Computed values

CoNi6Rh [P4/mmm] by r2SCAN => interband ε_2 averaged over 800–2500 nm 40